crystal  system  method  calculated Kane energy of the transition across the least direct gap [eV]
CuAu-I-type Ga2SbAs  gap: HSE06, wavelength: 589, thickness: 500  r2SCAN  7.02